Computed values

Na1 O6 Y1 Zr2 [#38] by DFT (PBE) -> hole mass (harmonic mean over directions) 1.749 m_e
hexagonal La2O2S [P-3m1], +4.5% biaxial strain in the (0001) plane by DFT-LDA (remark: doubtful) -> hole mass (harmonic mean over directions) 1.706 m_e